Simulation summary

Hf₂SSe₅Zr [P3m1], ε_[11-20] = -1.5%, uniaxial by r²SCAN+rVV10 → lowest ω_opt(Γ) (< 0 if imaginary) 18.00 1/cm
Pd3Sn2S2 [I213] by r²SCAN → real part ε1 of the complex permittivity for 633 nm light -0.63, absorptive part ε2 of the complex permittivity for 633 nm light 13